Computed values

Crystal; Symmetry; Functional; Result
Al; -; r²SCAN; volume of the unit cell (4 atoms) 63.47 Å³
hexagonal HfIrGe; P-62m; r²SCAN; "volume of the unit cell (9 atoms) 147.3 Å³; volume per atom 16.37 Å³"
Au; -; PBE+D3; "volume of the unit cell 68.73 Å³; number of atoms in the cell 4"
tetragonal Ag2ZnAsS4; I-42m; SG4; volume of the unit cell (16 atoms) 343.8 Å³
orthorhombic Mg5ZnSe6; Cmmm; PBE; volume of the unit cell (Z = 2) 495.1 Å³
cubic LaPo; Fm-3m; HISS; volume of the unit cell (Z = 4) 289.4 Å³
GaBNAs; Cmm2; r2SCAN+D3(BJ); "volume of the unit cell 140.6 Å³; number of formula units Z 2"
AlB2-type ScB2; P6/mmm; LDA; "volume of the unit cell (3 atoms) 28.64 Å³; volume per atom 9.546 Å³"
BaAcScHfO6; I-4; r²SCAN; volume of the unit cell (Z = 2) 284.0 Å³
open-framework Si (Si24); Cmcm; SevenNet-l3i5 (machine-learned potential); "volume of the unit cell (24 atoms) 527.8 Å³; volume per atom 21.99 Å³"
monoclinic AuIrTe4; P2/m; r2SCAN+D4; "volume of the unit cell (Z = 1) 160.5 Å³; volume per atom 26.75 Å³"
cubic perovskite YRh3B; -; r²SCAN; volume of the unit cell (5 atoms) 72.96 Å³
orthorhombic Cs2SnI3Br3; Pmn2_1; r2SCAN+rVV10; volume of the unit cell (18 atoms) 709.9 Å³
RbNi(SeO4)2; R-3; r2SCAN+U; "volume of the unit cell (hexagonal axes) 534.6 Å³; number of formula units Z 3"
tetragonal Zr2PdSb3; P-4m2; r²SCAN; "volume of the unit cell 135.1 Å³; number of formula units Z 1"
Sr3GeS; P3m1; SevenNet-l3i5 (machine-learned potential); "volume of the unit cell 172.1 Å³; number of formula units Z 1; volume per atom 34.43 Å³"
orthorhombic BaSrHfS4; Cmmm; PET-MAD-S 1.6 (machine-learned potential); volume of the unit cell (28 atoms) 747.9 Å³
cubic LaCoTe; F-43m; PBE; volume of the unit cell (12 atoms) 280.8 Å³
orthorhombic K2PdSe2; Cmc2_1; MS-B86bl; volume of the unit cell (Z = 4) 590.3 Å³
In3AsSb2; P3m1; PET-OMAD-S (machine-learned potential); "volume of the unit cell 194.6 Å³; number of formula units Z 1; volume per atom 32.43 Å³"
B11 TiAu; P4/nmm; r²SCAN; "volume of the unit cell (Z = 2) 67.68 Å³; volume per atom 16.92 Å³"
monoclinic Cu4In3GaO8; P2/m; MACE-MPA-0 (machine-learned potential); volume of the unit cell (16 atoms) 217.9 Å³
Hf6MnVN2; Amm2; r2SCAN+rVV10; "volume of the unit cell 328.7 Å³; number of atoms in the cell 20"
tetragonal CaLa2MgFe; P4/mmm; r²SCAN; "volume of the unit cell 155.9 Å³; number of atoms in the cell 5"